First-principles data

* KY6O6 (I4/mmm): r2SCAN+rVV10 unit cell volume (Z = 2) 631.0 Å³
* InAu₂ZnAl (P3m1): SevenNet-0 (machine-learned potential) cell volume 99.52 Å³, number of formula units Z 1
* MnPdPt₃Ni₃ (P4mm): SevenNet-l3i5 (machine-learned potential) unit-cell volume 111.3 Å³, number of atoms in the cell 8
* Cd₃ZnSe₃Te (Cm): DFT (r2SCAN) unit cell volume 459.8 Å³, number of formula units Z 2
* ZrTeHBr (R3m): rVV10 cell volume (hexagonal axes) 259.2 Å³, number of formula units Z 3
* Mg₂STe (P6₃mc): PET-OMat-S (machine-learned potential) cell volume V 226.6 Å³, number of formula units Z 2
* In4BiSb3 (P-43m): DFT-PBEsol conventional cell volume (Z = 1) 283.6 Å³
* Bi₂OSe₂ (P4/nmm): r2SCAN+rVV10 unit-cell volume 238.6 Å³, number of atoms in the cell 10
* LaZr15O32 (P1): PBE0 volume of the unit cell 577.4 Å³, number of atoms in the cell 48
* Sr2NbTiO6 (P4/mmm): DFT (r2SCAN) unit-cell volume 125.8 Å³, number of formula units Z 1, volume per atom 12.58 Å³
* V3N (P6322): DFT (r2SCAN) volume of the unit cell (8 atoms) 90.88 Å³
* CsRb₂CdF₅ (Immm): PET-MAD-S 1.6 (machine-learned potential) unit cell volume (18 atoms) 374.9 Å³, volume per atom 20.83 Å³
* neptunium bismuthide (Fm3̄m): MS-PBEl unit cell volume 253.5 Å³, number of formula units Z 4
* Cs₂BaPtO₄ (I4̄m2): HSE03 unit-cell volume (Z = 2) 327.7 Å³
* Nb₇Cu (I4/mmm): PET-OMAD-S (machine-learned potential) conventional cell volume 270.4 Å³, number of atoms in the cell 16, volume per atom 16.90 Å³
* Nb₂HfTaC₂N₂ (C2/m): hybrid DFT (HSE06) unit cell volume 354.7 Å³, number of atoms in the cell 32
* Pd₂PtCu₂ (Pm): HISS unit-cell volume 138.6 Å³, number of formula units Z 2
* CaGe₆N₈ (Imm2): DFT (r2SCAN) volume of the conventional unit cell (30 atoms) 408.9 Å³
* Cu₅Co₄AlO₁₀ (R3̄m): r2SCAN+U cell volume (hexagonal axes, 60 atoms) 591.6 Å³, volume per atom 9.860 Å³
* Bi₂Zr₆N₅ (R3̄m): r2SCAN+rVV10 unit cell volume (hexagonal axes, Z = 3) 608.0 Å³
* WZrGe₂Si₂ (Amm2): PET-OMAD-S (machine-learned potential) unit-cell volume 369.9 Å³, number of atoms in the cell 24
* tin(IV) chloride (I4̄2m): r2SCAN+D3(BJ) unit-cell volume 306.4 Å³, number of atoms in the cell 10
* LaMn₃Rh₄O₁₂ (Im3̄): r2SCAN+U unit-cell volume 427.2 Å³, number of formula units Z 2, volume per atom 10.68 Å³
* Li₄PtO₄ (I4/m): DFT (r2SCAN) conventional cell volume 177.2 Å³, number of atoms in the cell 18
* Na₂Ni₃S₄ (Fmmm): DFT (r2SCAN) unit cell volume (36 atoms) 649.8 Å³, volume per atom 18.05 Å³
* CdZn3TeSSe2 (Amm2): Stillinger-Weber (force field) conventional cell volume 392.5 Å³, number of formula units Z 2
* Ag₂Hg₅GeS₈ (I4̄m2): r2SCAN+rVV10 unit cell volume 781.1 Å³, number of formula units Z 2
* HfWO₄ (Pmn2₁): PET-OMat-S (machine-learned potential) (remark: doubtful: it relaxed to a cell whose proportions differ from the given one's by over 8%) unit cell volume 150.5 Å³, number of atoms in the cell 12
* calcium chloride (P6̄2m): r2SCAN+rVV10 unit cell volume 199.4 Å³, number of atoms in the cell 9
* CuCoAlSe₄ (P4₁22): DFT (r2SCAN) unit cell volume 532.0 Å³, number of formula units Z 4, volume per atom 19.00 Å³
* LiAgSe (Pmn2₁): DFT-PBEsol conventional cell volume 116.6 Å³, number of formula units Z 2
* Rh₃CuGa₄ (P4/mmm): MACE-MPA-0 (machine-learned potential) unit-cell volume (8 atoms) 111.6 Å³